Calculated properties

a Ti2CBi(0001) slab [P63/mmc, #194] was studied in BEEF-vdW, on RPBE's structures, where its H adsorption energy (BEEF-vdW) equals -0.73 eV, its BEEF-vdW adsorption energy of OH equals -1.95 eV and its BEEF-vdW adsorption energy difference E_ads(H) − E_ads(OH) equals 1.22 eV.